Calculated properties

DFT (PBEsol) predicts that PdTa [#129] has a lowest Γ-point phonon frequency excluding acoustic modes (imaginary reported as negative) of 133.3 cm⁻¹, an isotropically averaged linear thermal expansion coefficient (TEC) at 300 K of 7.157 ×10⁻⁶ K⁻¹, a mode-averaged Grüneisen parameter at T = 300 K of 1.947, a C_p(300 K) of 49.32 J/(mol K) and an entropy (298.15 K) of 74.24 J/(mol K).